DFT results

When cubic cesium lead chloride is calculated with revPBE+D3, the calculated least direct gap is 2.25 eV.